First-principles data

Q: What does PBE give for CsCl-type cobalt monoaluminide?
A: The cell volume is 23.30 Å³ and the number of formula units Z is 1.

Task: estimate the HSE06 result for Cu3 Ga3 Ge4 Hg2 Te16 (space group P4̄, tetragonal).
Answer: cell volume (Z = 1) 880.9 Å³

Q: What does r2SCAN+rVV10 give for Bi1 Nb2 Ta7 (space group C2/m, monoclinic)?
A: The cell volume (Z = 4) is 760.4 Å³.

Q: What does r2SCAN give for Hg1 Pb1 Sn2 Te4 (space group P2/m, monoclinic)?
A: The cell volume (Z = 1) is 255.3 Å³.

Q: What does PBEsol give for NaInI4 (space group I-4)?
A: The cell volume (Z = 2) is 566.7 Å³.

Q: What does PET-MAD-S 1.6 (machine-learned potential) give for BaCF (space group C2/m)?
A: The cell volume is 258.2 Å³, the number of atoms in the cell is 12 and the volume per atom is 21.51 Å³.

Q: What does r2SCAN+rVV10 give for Ca3Pa2PuAs6 (space group C2/m)?
A: The cell volume (24 atoms) is 617.0 Å³.

Task: estimate the r2SCAN+D3(BJ) result for F6 N1 O2 P1 (space group C2/m, monoclinic).
Answer: cell volume 226.8 Å³, number of atoms in the cell 20 and volume per atom 11.34 Å³

Q: What does r2SCAN give for C5 Ge2 Si4 Sn3 (space group Cm, monoclinic)?
A: The cell volume (Z = 2) is 424.5 Å³ and the volume per atom is 15.16 Å³.

Task: estimate the r2SCAN result for Rh3 W1 (space group P6₃/mmc, hexagonal).
Answer: cell volume (Z = 2) 112.3 Å³

Q: What does r2SCAN give for Y2FeCoGe2C (space group Cm)?
A: The cell volume is 227.6 Å³ and the number of atoms in the cell is 14.

Task: estimate the r2SCAN+rVV10 result for Cu1 Pt1 Y1 (space group Imm2, orthorhombic).
Answer: cell volume (12 atoms) 222.0 Å³ and volume per atom 18.50 Å³

Task: estimate the PBEsol result for BaAg3In (space group I4mm).
Answer: cell volume 251.8 Å³, number of formula units Z 2 and volume per atom 25.18 Å³

Task: estimate the r2SCAN result for Y3Co4Ga4 (space group I-43m).
Answer: cell volume 385.2 Å³ and number of formula units Z 2

Q: What does vdW-DF-cx give for HfCl₄ (hafnium(IV) chloride) (space group P2/c, monoclinic)?
A: The cell volume (Z = 2) is 268.8 Å³.

Task: estimate the Stillinger-Weber (force field) result for Hg8S7Se (space group P3m1).
Answer: cell volume (16 atoms) 407.6 Å³ and volume per atom 25.48 Å³